orthorhombic BaPtInSn2 (space group Imm2) | optB88-vdW | unit cell volume (10 atoms): 286.8 Å³
wurtzite SiC | SCAN | volume of the unit cell: 41.43 Å³ | number of formula units Z: 2
monoclinic Mg5In5Ga2 (space group C2/m) | r2SCAN | conventional cell volume (Z = 2): 529.0 Å³ | volume per atom: 22.04 Å³
orthorhombic ordered RbGe0.5Sn0.5I0.5Br2.5 (space group Pmmm) | revPBE+D3(BJ) | unit cell volume: 373.6 Å³ | number of atoms in the cell: 10
Cs3AuPb4 (space group Pmmn) | HSEsol | cell volume: 700.2 Å³ | number of formula units Z: 2
alpha-LiGaO2 | LDA | unit cell volume (hexagonal axes, 12 atoms): 104.9 Å³
EuCa2Sn4 (space group Immm) | HSE06 | cell volume: 438.8 Å³ | number of atoms in the cell: 14 | volume per atom: 31.34 Å³
Cu7Ag (space group Fm-3m) | GFN1-xTB (tight binding) | volume of the conventional unit cell (32 atoms): 466.4 Å³
fcc Cs | revTPSS | unit cell volume (4 atoms): 480.5 Å³ | volume per atom: 120.1 Å³
tetragonal BaYF5 (space group P4/mmm) | r2SCAN+D3(BJ) | cell volume: 97.80 Å³ | number of atoms in the cell: 7
cubic MnNiCuIn (space group F-43m) | r2SCAN | volume of the conventional unit cell (16 atoms): 226.2 Å³ | volume per atom: 14.14 Å³
rhombohedral Ba2MgAg6Al (space group R-3m) | r2SCAN | cell volume V (hexagonal axes): 780.0 Å³ | number of atoms in the cell: 30 | volume per atom: 26.00 Å³
CsScTe2 (space group C2/c) | LDA | volume of the unit cell: 655.7 Å³ | number of atoms in the cell: 16
cubic SrCaFeGeO6 (space group F-43m) | CHGNet 0.3.0 (machine-learned potential) | unit cell volume (Z = 4): 463.3 Å³
monoclinic ordered Sn0.25Si0.75 (space group C2/m) | r2SCAN | cell volume V: 374.7 Å³ | number of atoms in the cell: 16
RbLiZnSe2 (space group I-4m2) | PET-OMAD-S (machine-learned potential) | unit-cell volume (Z = 2): 235.6 Å³